Computed values

Task: estimate the anisotropic Eliashberg theory in PBEsol result for YPt$_{2}$In (space group P6$_{3}$/mmc).
Answer: T$_{c}$ obtained by solving the anisotropic Eliashberg equations 0.3 K